Simulation summary

Crystal; Symmetry; Method; Result
ordered In₀.₂₅Al₀.₅Ga₀.₂₅As₀.₂₅P₀.₇₅; Pm; revPBE0; calculated minimum direct band gap 2.748 eV
Al₃AuNi₂; P4/mmm; r²SCAN; "free-carrier plasma energy without interband screening 7.06 eV; smallest principal value of unscreened ħω_p 6.93 eV; ħω of the lowest plasmon 17.49 eV; negative of the ratio of the real to the imaginary part of the permittivity at 633 nm 0.19; solar-weighted absorptance of an optically thick sample 35 %; fraction of daylight transmitted by a 10-nm-thick film 23 %"
CuIrAsO6; C2/c; r²SCAN+U; net magnetic moment μ 0.00 μB per atom
Ga₂Nb₃Ti; Cmmm; r²SCAN; "interband ε2 at 0.5 eV 89; interband ε2 at 0.75 eV 57; interband ε2 at 1 eV 47; interband ε2 at 1.25 eV 36; interband ε2 at 1.5 eV 29; interband ε2 at 2 eV 22"
CuRh₂Nb; P4/mmm; r²SCAN; "ε1 at 633 nm 18; imaginary part of the relative permittivity at 633 nm 43"
Fe₄La₃Si₄; I-43m; r²SCAN; "logarithmic volume derivative of the magnetic moment 1.20; bulk modulus under hydrostatic loading 87.8 GPa"
Ru₂LaAs₂; I4/mmm; r²SCAN; "principal EFG component Vzz at the La site -5.55 ×10²¹ V/m²; La-site field-gradient asymmetry parameter 0.00; size of the La NMR quadrupolar coupling CQ 27.7 MHz; highest pure quadrupole resonance frequency of lanthanum 5.93 MHz; principal EFG component Vzz at the Ru site 1.56 ×10²¹ V/m²; Ru-site field-gradient asymmetry parameter 0.00"
Ru₄La₇C₉; C2/m; r²SCAN; "mean atoms-in-molecules (AIM) charge on La 1.56 e; mean atoms-in-molecules (AIM) charge on Ru -0.16 e; mean atoms-in-molecules (AIM) charge on C -1.14 e"